Computed values

[PET-OMAD-S (machine-learned potential)] tetragonal Bi2GaIn (I-42d, #122): cell volume V (16 atoms) = 554.3 Å³
[r2SCANh] orthorhombic Ag31TlS16 (Imm2, #44): cell volume V (Z = 2) = 2004 Å³, volume per atom = 20.87 Å³
[DFT-r2SCAN] tetragonal Al4Rh2SrSi2 (P4/mmm, #123): cell volume V (9 atoms) = 151.4 Å³, volume per atom = 16.82 Å³
[DFT-PBE] cubic MgLa3 (Pm-3m, #221): cell volume V = 134.9 Å³, number of atoms in the cell = 4
[DFT-HSE06] Ru4Co5 (I4/mmm): cell volume V (18 atoms) = 227.6 Å³
[DFT-PBEsol] Fe2Ti3O8 (C2/m): cell volume V (26 atoms) = 274.7 Å³
[DFT-r2SCAN] Ba2Ru2AsPF2 (Imma): cell volume V = 641.4 Å³, number of formula units Z = 4
[MACE-MPA-0 (machine-learned potential)] hexagonal SnZr4C2Se (P-6m2, #187): cell volume V (8 atoms) = 138.4 Å³
[r2SCAN+rVV10] Ba3OS2 (P-3m1): cell volume V (6 atoms) = 169.3 Å³
[DFT-r2SCAN] tetragonal AlBe2LiO4 (I-4, #82): cell volume V = 130.4 Å³, number of atoms in the cell = 16, volume per atom = 8.150 Å³
[DFT-r2SCAN] cubic InCuNiTi (F-43m, #216): cell volume V (16 atoms) = 229.9 Å³, volume per atom = 14.37 Å³
[DFT (LDA)] hexagonal Ru2Ti (P-6m2, #187): cell volume V (6 atoms) = 82.65 Å³